{"compound": "C18H4N2O4", "space_group": "P2_1/c", "method": "r2SCAN+rVV10", "electron density of states mass [m_e]": 5.0, "effective density of conduction states at 300 K [per cm³]": 2.8e+20, "distance to the next conduction band [eV]": 0.00, "hole mass [m_e]": 8.2, "hole density of states mass [m_e]": 11, "effective density of valence states at 300 K [per cm³]": 9.6e+20}
{"compound": "cubic perovskite CsYbF3", "space_group": "Pm-3m", "method": "r2SCAN", "reflectance (450 nm) [%]": 5, "reflectance (550 nm) [%]": 10, "reflectance (633 nm) [%]": 11, "reflectance (650 nm) [%]": 11}
{"compound": "TlPt(SO4)2", "space_group": "C2/m", "method": "HSE06", "sizes of the largest moments within atomic spheres (Pt) [μB]": 0.57}
{"compound": "Sc2RhPuO8", "space_group": "Cmmm", "method": "HSE06", "calculated least direct gap [eV]": 1.69}
{"compound": "LaGaOS2", "space_group": "Pbcm", "system": "N_O", "method": "r2SCAN with HSE06 band edges", "remark": "further charges may be stable", "unpaired electrons (charge 0)": 1, "unpaired electrons (charge -1)": 0.00}
{"compound": "Hf4Sn2CN", "space_group": "P-3m1", "method": "r2SCAN", "formation energy [eV/atom]": -0.96}
{"compound": "LaHO", "space_group": "P4/nmm", "method": "r2SCAN + SOC", "valence spin splitting [meV]": 0.00, "valence spin splitting coefficient α [eV Å]": 0.00, "conduction spin splitting [meV]": 0.00, "conduction spin splitting coefficient α [eV Å]": 0.00}
{"compound": "BiAlTeO6", "space_group": "P312", "system": "p-type carriers", "method": "r2SCAN + SOC", "highest power factor over relaxation time (300 K) [×10¹⁰ W/(m K² s)]": 9.7, "highest power factor over relaxation time (600 K) [×10¹⁰ W/(m K² s)]": 34, "highest power factor over relaxation time (900 K) [×10¹⁰ W/(m K² s)]": 59}
{"compound": "LaPdInGa2", "space_group": "Imm2", "system": "+4.5% biaxial strain in the (100) plane", "method": "r2SCAN", "lattice constant a [Å]": 4.205, "lattice constant b [Å]": 4.688, "lattice constant c [Å]": 11.52, "density [g/cm³]": 7.306, "mean distance to the nearest neighbour [Å]": 2.706, "shortest distance from In to its first shell of neighbours [Å]": 2.715}
{"compound": "Ca2Pd3GaAl4", "space_group": "P-4m2", "method": "r2SCAN", "remark": "metallic, and in good metals electrons carry most of the heat", "bulk over shear modulus": 3.81, "longitudinal sound speed [km/s]": 4.82, "transverse sound speed [km/s]": 2.13, "mean sound speed [km/s]": 2.40, "Debye temperature [K]": 267, "minimum lattice thermal conductivity [W/(m K)]": 0.71}
{"compound": "Cs4Au2BiP", "space_group": "Amm2", "method": "r2SCAN+rVV10", "hole mass (along b) [m_e]": 0.80, "hole mass (along a) [m_e]": 1.6, "hole mass (along c) [m_e]": 3.6}
{"compound": "Mn2Ge", "space_group": "P6_3/mmc", "system": "at 600 K", "method": "r2SCAN", "remark": "metallic, and in good metals electrons carry most of the heat; the lattice part leaves out scattering by electrons, so may be too high", "lattice thermal conductivity [W/(m K)]": 2.3, "isotopically pure lattice thermal conductivity [W/(m K)]": 2.3, "lattice thermal conductivity in 100 nm grains [W/(m K)]": 2.1, "lattice thermal diffusivity [mm²/s]": 0.81, "isochoric heat capacity [MJ/(m³ K)]": 2.83, "heat capacity weighted anharmonic linewidth percent of frequency": 4.4}
{"compound": "GaTaO4", "space_group": "Pnc2", "method": "r2SCAN", "remark": "signs depend on the cell's orientation", "Pockels coefficient (r33) [pm/V]": 5.19, "Pockels coefficient (r51) [pm/V]": 2.06, "Pockels coefficient (r42) [pm/V]": 1.89, "Pockels coefficient (r13) [pm/V]": 1.89, "Pockels coefficient (r23) [pm/V]": 1.12}
{"compound": "Pd2PtAu2", "space_group": "R-3m", "method": "r2SCAN", "elastic constant (C11) [GPa]": 262, "elastic constant (C12) [GPa]": 149, "elastic constant (C13) [GPa]": 144, "elastic constant (C33) [GPa]": 251, "elastic constant (C44) [GPa]": 31.8, "elastic constant (C14) [GPa]": -13.0}
{"compound": "K2MnV2O7", "space_group": "C2/c", "method": "r2SCAN+rVV10", "remark": "without scattering by spins", "lattice thermal conductivity along a at 300 K by the Boltzmann equation in r2SCAN [W/(m K)]": 1.37, "lattice thermal conductivity along b at 300 K by the Boltzmann equation in r2SCAN [W/(m K)]": 1.16, "lattice thermal conductivity along c at 300 K by the Boltzmann equation in r2SCAN [W/(m K)]": 1.39, "mean lattice thermal conductivity with one isotope of each element at 300 K by the Boltzmann equation in r2SCAN [W/(m K)]": 1.28, "lattice thermal conductivity in its best direction at 300 K by the Boltzmann equation in r2SCAN [W/(m K)]": 1.49}
{"compound": "K4Ti3S14", "space_group": "C2/c", "system": "(10-1)-oriented surface, S termination above K, from the bulk band edges", "method": "r2SCAN", "surface electron affinity [eV]": 3.34}
{"compound": "Sc2Ir5Ge", "space_group": "Pbam", "method": "r2SCAN", "states at the Fermi level per eV per atom of its element (Sc 3d)": 0.13, "states at the Fermi level per eV per atom of its element (Ir 5d)": 0.25, "states at the Fermi level per eV per atom of its element (Ge 4s)": 0.018, "states at the Fermi level per eV per atom of its element (Ge 4p)": 0.13}
{"compound": "tetragonal ZnSnP2 (110)/tetragonal Si3Ge (112) [diamond structure (110)] junction, coincidence cell 3", "method": "r2SCAN+rVV10 with dielectric-dependent hybrid r2SCAN band edges", "remark": "not checked against measurements", "valence offset (film less substrate) [eV]": -0.47, "conduction offset (film less substrate) [eV]": 0.51}
{"compound": "Cr6AlSn", "space_group": "R-3", "method": "r2SCAN", "remark": "The state that began with all its spins parallel has lost its moments, and lies 284 meV per spin above this order in r2SCAN, which is far less than parallel spins do in the model. So its spins don't follow the model, and none of these values can be relied on", "mean spins with what they induce (Cr) [μB]": 3.35}
{"compound": "Ag2GaBSe4", "space_group": "I-4", "system": "conduction electrons", "method": "r2SCAN + SOC", "highest power factor over relaxation time (300 K) [×10¹⁰ W/(m K² s)]": 1.4, "highest power factor over relaxation time (600 K) [×10¹⁰ W/(m K² s)]": 3.9, "highest power factor over relaxation time (900 K) [×10¹⁰ W/(m K² s)]": 7.1}
{"compound": "C16H12O5S", "space_group": "P-1", "method": "r2SCAN+rVV10 shifted to the HSE06 gap", "onset of direct absorption at 1 per μm [eV]": 3.55, "calculated onset above band gap [eV]": 0.02, "onset of direct absorption at 10 per μm [eV]": 4.15, "direct absorption at 589 nm [per μm]": 0.00, "efficiency of an ideal solar cell 0.5 μm thick by direct absorption [%]": 1.0}
{"compound": "MgZnSb4", "space_group": "P2_1/c", "system": "(210)-oriented surface", "method": "r2SCAN+rVV10", "surface energy [J/m2]": 0.48}
{"compound": "Na2CdPdF6", "space_group": "P21/c", "method": "r2SCAN", "mean electron effective mass [m_e]": 8.00}
{"compound": "CsCdAuTe2", "space_group": "Cmme", "method": "r2SCAN+rVV10", "electrons per atom (filled shells, Cs 5p)": 6.0, "band centre from the valence band top (filled shells, Cs 5p) [eV]": -8.70, "electrons per atom (filled shells, Cd 4d)": 10, "band centre from the valence band top (filled shells, Cd 4d) [eV]": -8.28, "electrons per atom (filled shells, Au 5d)": 9.8, "band centre from the valence band top (filled shells, Au 5d) [eV]": -2.94}